DFT results

NaLa<sub>2</sub>GaS<sub>5</sub> (Cmc2<sub>1</sub>) by HSE => calculated energy band gap 2.16 eV
Rb<sub>4</sub>PtO<sub>2</sub> (R-3m) by HSE => calculated energy band gap 2.20 eV
(Gd<sub>0.125</sub>Bi<sub>0.875</sub>)<sub>2</sub>Sn<sub>2</sub>O<sub>7</sub> (Fd-3m), random substitutional alloy by HSE (remark: The cell didn't keep the structure that is given, since the atoms of one kind of site moved 0.34 Å together, so its values are those of a distorted form) => calculated energy band gap 4.06 eV
Ba2Au6Tl5Pb (Pm) by r²SCAN => calculated energy band gap 0.00 eV
ScGaS<sub>3</sub> (Cmc2<sub>1</sub>) by HSE06+D3 => calculated energy band gap 2.56 eV
PbAmF<sub>7</sub> (P2<sub>1</sub>) by HSE => calculated energy band gap 1.96 eV
BaNi<sub>2</sub>N<sub>4</sub> (Cmmm) by HSE => calculated energy band gap 0.00 eV
WTa<sub>2</sub>Mo<sub>3</sub> (Cmm2) by HSE12s => calculated energy band gap 0.00 eV